{"formula": "trigonal Ge4SnC3", "sg": "P3m1, no. 156", "xc": "DFT-PBEsol", "unit-cell volume [Å³]": 124.5, "number of formula units Z": 1}
{"formula": "orthorhombic Nb3O7F", "sg": "Cmmm, no. 65", "xc": "DFT (r2SCAN)", "unit-cell volume (22 atoms) [Å³]": 265.8}
{"formula": "MgZnSiO4", "sg": "R3", "xc": "DFT (r2SCAN)", "unit-cell volume (hexagonal axes) [Å³]": 1566, "number of formula units Z": 18}
{"formula": "rhombohedral Nb3Ta2Mo2", "sg": "R-3m, no. 166", "xc": "hybrid DFT (HSE06)", "unit-cell volume (hexagonal axes) [Å³]": 359.2, "number of formula units Z": 3}
{"formula": "hexagonal ThTlInF6", "sg": "P-6, no. 174", "xc": "DFT (r2SCAN)", "unit-cell volume [Å³]": 156.3, "number of formula units Z": 1}
{"formula": "rhombohedral Ru3Sn4", "sg": "R-3m, no. 166", "xc": "DFT (r2SCAN)", "unit-cell volume (hexagonal axes, Z = 3) [Å³]": 386.8}
{"formula": "rhombohedral Ti2TaC2Sb2", "sg": "R-3m, no. 166", "xc": "DFT (r2SCAN)", "unit-cell volume (hexagonal axes) [Å³]": 355.7, "number of formula units Z": 3, "volume per atom [Å³]": 16.94}
{"formula": "trigonal Ta4CN", "sg": "P-3m1, no. 164", "xc": "SevenNet-l3i5 (machine-learned potential)", "unit-cell volume (Z = 1) [Å³]": 82.97}
{"formula": "monoclinic ordered Lu2Hf0.5Zr0.5N3", "sg": "C2/m, no. 12", "xc": "hybrid DFT (HSE06)", "unit-cell volume (24 atoms) [Å³]": 305.3, "volume per atom [Å³]": 12.72}
{"formula": "tetragonal Cs2TcFCl5", "sg": "I4mm, no. 107", "xc": "r²SCAN+SOC", "unit-cell volume (Z = 2) [Å³]": 532.6, "volume per atom [Å³]": 29.59}
{"formula": "orthorhombic Ga2Te3", "sg": "Imm2, no. 44", "xc": "DFT (LDA)", "unit-cell volume (Z = 2) [Å³]": 294.3}
{"formula": "tetragonal ScBi2O4Br", "sg": "P4/mmm, no. 123", "xc": "DFT (LDA)", "unit-cell volume (Z = 1) [Å³]": 126.4, "volume per atom [Å³]": 15.80}
{"formula": "MgNa2SnTe4", "sg": "I-4", "xc": "hybrid DFT (HSE06)", "remark": "doubtful: it relaxed to a cell whose proportions differ from the given one's by over 8%", "unit-cell volume (16 atoms) [Å³]": 607.2}
{"formula": "hexagonal TiZr8", "sg": "P6/mmm, no. 191", "xc": "r²SCAN+rVV10", "unit-cell volume [Å³]": 199.3, "number of formula units Z": 1}
{"formula": "rhombohedral InGaAl2N4", "sg": "R-3m, no. 166", "xc": "DFT (r2SCAN)", "unit-cell volume (hexagonal axes) [Å³]": 231.0, "number of formula units Z": 3, "volume per atom [Å³]": 9.625}
{"formula": "tetragonal ZrV2Ga4", "sg": "I4/mmm, no. 139", "xc": "hybrid DFT (HSE06)", "unit-cell volume [Å³]": 213.0, "number of formula units Z": 2, "volume per atom [Å³]": 15.22}
{"formula": "trigonal KNaTeO3", "sg": "P3, no. 143", "xc": "MACE-MPA-0 (machine-learned potential)", "unit-cell volume [Å³]": 221.2, "number of formula units Z": 2, "volume per atom [Å³]": 18.44}
{"formula": "Kr", "sg": "Pm-3n", "xc": "r²SCAN+D3(BJ)", "unit-cell volume (8 atoms) [Å³]": 395.2}
{"formula": "orthorhombic In3B2As5", "sg": "Imm2, no. 44", "xc": "DFT (r2SCAN)", "unit-cell volume [Å³]": 433.5, "number of formula units Z": 2}
{"formula": "zincblende AlAs", "sg": "F-43m, no. 216", "xc": "DFT-PBE", "unit-cell volume (Z = 4) [Å³]": 188.3}
{"formula": "Fe5Co3B8", "sg": "Cm", "xc": "DFT-PBEsol", "unit-cell volume [Å³]": 244.9, "number of atoms in the cell": 32}
{"formula": "trigonal NaSr8Ta3O15", "sg": "P3, no. 143", "xc": "DFT (r2SCAN)", "unit-cell volume (Z = 1) [Å³]": 428.2}
{"formula": "tetragonal VTaRh6", "sg": "P4/mmm, no. 123", "xc": "PET-MAD-S 1.6 (machine-learned potential)", "unit-cell volume (Z = 1) [Å³]": 111.6}
{"formula": "hexagonal HfMoN2", "sg": "P-6m2, no. 187", "xc": "PET-OMat-S (machine-learned potential)", "unit-cell volume (Z = 1) [Å³]": 42.99, "volume per atom [Å³]": 10.75}